DFT results

According to GGA-PBEsol, Mg2Fe3Ga (R-3m) has a transverse sound velocity v_t of the polycrystalline aggregate of 3.309 km/s and a θ_D from the mean sound velocity of 454.2 K.

According to CCSD(T) embedded in RPA+, O migration by the vacancy mechanism in La2O3 (hexagonal, charge +2) (remark: not checked against measurements) has a 1NN hop barrier (d = 2.89 Å) of 0.81 eV.

According to GGA-PBEsol, MgPb2S2Se (Immm, #71) has a reciprocal of the direction-averaged inverse hole effective mass of 0.227 m_0, a Voigt–Reuss–Hill shear modulus of 25.42 GPa, a VRH Young's modulus of 66.94 GPa, a Poisson's ratio (Voigt–Reuss–Hill average) of 0.317 and a longitudinal wave velocity of the polycrystalline aggregate of 3.747 km/s.

According to r²SCAN with HSE06 band edges, substitutional N on the O site in HfZrO4 (P21, #4) (Wyck. 2a, frac. coords. 0.43 0.14 0.37) (remark: further charges may be stable) has an E(3+/2+) - E_VBM of 1.44 eV and an E_CBM - E(3+/2+) of 4.27 eV.

According to r²SCAN shifted to the HSE06 gap + SOC, Tl3I2Br (Immm, #71) has a theoretical absorption threshold measured from the band-gap energy of 0.04 eV, an energy at which direct absorption first reaches 10 per micrometre of 3.04 eV, a 589 nm absorption coefficient due to k-conserving transitions of 0.00 per μm and a maximum theoretical PV efficiency for a 0.5-micrometer-thick absorber (direct absorption only) of 16.2 %.

At the r²SCAN level, La2Al3Ga (Pmm2, #25) shows a resistivity ρ at 300 K of 42.5 μΩ cm.

At the HSE06 + SOC level, the junction between ZnTe and CdS, strained to InP (110) shows a band offset CBM(CdS) − CBM(ZnTe) of -1.46 eV, a band offset VBM(ZnTe) − VBM(CdS) of 1.57 eV, a theoretical band gap E_g of ZnTe of 1.97 eV and a theoretical band gap E_g of CdS of 2.09 eV.

According to r²SCAN, Zr7Bi (Fm-3m, #225) has a number of interstitial electrons per formula unit of 0.03.

At the r²SCAN level, Sc2Ru3Ga (R-3m, #166) shows an average QTAIM atomic volume of Sc of 11.2 Å3, an average QTAIM atomic volume of Ru of 20.4 Å3 and an average QTAIM atomic volume of Ga of 14.9 Å3.

According to r²SCAN, the ScNb2O6(001) surface (P21/c, #14) (d_slab = 5.7 Å) has a mean NN distance of 1.923 angstrom, a slab thickness between the outermost nuclei of 4.490 angstrom and a minimum distance between any two atoms of 1.809 angstrom.

At the r²SCAN+rVV10 level, HoRh(110) (Pm-3m)/Au(110) (Fm-3m) shows a work per unit area to separate the interface into two free surfaces of 2.98 J m⁻², a minimum distance across the interface d_min of 2.74 angstrom and a work function difference (HoRh minus Au) of -1.28 eV.

According to PBEsol + SOC, LuZnSn2 (P4/nmm, #129) has a superconducting gap Δ of 0.15 meV, a relative spread of SC gap values of 36 %, a London penetration depth λ_L of 48 nm, a coherence length of 650 nm, a renormalized Sommerfeld coefficient γ_0(1 + λ_ep) of 6.0 mJ/(K² mol of formula units) and a total DOS at the Fermi level (both spins) of 0.41 per eV per atom.

At the HSE06 level, the Ge2O3(0001) surface (R-3, #148) (Ge-terminated, with 3 O beneath, from the bulk band edges) shows a surface ionization energy of 5.96 eV.

At the r²SCAN+rVV10 level, Cu2SiTe4 (P-42m, #111) shows an abs. cross section per particle volume (small sphere in water, 400–700 nm) of 11 μm²/μm³ and an abs. cross section per particle volume (small sphere in water, 700–1350 nm) of 21 μm²/μm³.

At the r²SCAN+rVV10 level, C16H6Cu2N16 (P21/c) shows an energy above hull (E_hull) of 338 meV atom⁻¹, a cohesion energy of 5.32 eV atom⁻¹ and a theoretical density of 1.97 g/cm³.

According to r²SCAN, Sc2Se3 (Fddd, #70) has an energy offset between the first and second valence bands of 0.00 eV.

According to r²SCAN, InGaAlAs3 (P3m1) has a theoretical lowest direct band-gap energy E_dir of 0.638 eV.

At the LAK level, NaC (P-6m2, #187) (remark: doubtful: it includes the strain energy of another functional's geometry) shows a formation energy of 2.31 eV atom⁻¹. In experiments on Na2C2 (I41/acd), the formation enthalpy is 17.18 kJ/mol (298 K).

According to r²SCAN, Ba6Ag2N (P21/c) has a first-neighbor distance r(Ba–N) of 2.73 angstrom and a first-neighbor distance r(Ba–Ag) of 3.41 angstrom.

At the HSE06 level, Fe3GaO6 (Pna21) shows a total magnetic moment per atom of 0.00 μB/atom.

At the GGA-PBEsol level, InB3Sb2As2 (Amm2, #38) ((001) biaxial strain, ε = -3%) shows a lowest optical phonon frequency at Γ (imaginary shown as negative) of 34.16 1/cm.

At the r²SCAN+rVV10 level, ZnMnCr4Te8 (F-43m, #216) shows a 3d orbital population per Zn atom (occupied states) of 10, a VBM-referenced center of mass of the occupied Zn 3d partial DOS of -7.74 eV, a 3d orbital population per Mn atom (occupied states) of 5.4, a VBM-referenced center of mass of the occupied Mn 3d partial DOS of -3.99 eV, a 3d orbital population per Cr atom (occupied states) of 4.8 and a VBM-referenced center of mass of the occupied Cr 3d partial DOS of -2.63 eV.

At the HSE06 level, substitutional Si on the B site in cubic BAs (remark: further charges may be stable) shows an E(+/0) - E_VBM of 1.79 eV and an E_CBM - E(+/0) of 0.04 eV.

At the PET-MAD-S 1.6 (machine-learned potential) level, Sn5STe4 (C2/m, #12) shows a lowest optical phonon frequency at Γ (imaginary shown as negative) of -59.38 1/cm.

At the r²SCAN level, Sr2Pd4Al3 (Cmce, #64) shows a mean net atomic charge of Sr from Bader analysis of 1.33 e, a mean net atomic charge of Pd from Bader analysis of -1.61 e and a mean net atomic charge of Al from Bader analysis of 1.26 e.

According to HSE06, neutral O at an interstitial site in ScGa4Al3N8 (Cm, #8) (32-atom host supercell) has a theoretical largest gap near E_F of 4.055 eV and a theoretical highest occupied to lowest unoccupied eigenvalue gap of 4.055 eV.

At the HSE06 level, Ti4Ni4Zn2Ge5 (I-4, #82) shows a total magnetic moment per atom of 0.00 μB/atom.

According to r²SCAN+rVV10, a neutral S-site vacancy in Sr5Te2S3 (P-3m1, #164) has a change in net magnetic moment per vacancy of 0.00 μ_B.

At the DD-RSH-CAM level, a N-site vacancy in C17H17ClN2O3 (P-1, #2) (2i Wyckoff site with reduced coordinates (0.46, 0.76, 0.42)) shows an E(+/0) - E_VBM of 3.24 eV, an E_CBM - E(+/0) of 2.02 eV, an E(0/−) - E_VBM of 3.61 eV and an E_CBM - E(0/−) of 1.66 eV.

At the r²SCAN level, Sr2BiMnS5 (Cmc21, #36) shows an absolute value of eQV_zz/h at the manganese nucleus of 69.7 MHz and a highest pure quadrupole resonance frequency of manganese of 19.8 MHz.

At the r²SCAN level, LaSi3N5 (P212121, #19) shows a bulk modulus divided by modulus of rigidity of 1.74, a longitudinal sound velocity of 8.30 km/s, a speed of sound (transverse waves) of 4.73 km/s, a v_m of 5.26 km/s, a T_Debye of 686 K and a κ_ph,min of 1.9 W/m·K.

At the r²SCAN level, Sc4Mo2In3C3 (C2/c, #15) shows a plasma frequency of 2.78 eV, a square root of the mean-square Fermi velocity of 3.84 ×10⁵ m/s, a ρλ of 26.9 ×10⁻¹⁶ Ω m², an ω_p,min of 1.22 eV, a largest intraband plasma frequency of 3.30 eV and an electrical resistivity times electron mean free path (ρ·λ) for transport along the best axis of 19.1 ×10⁻¹⁶ Ω m².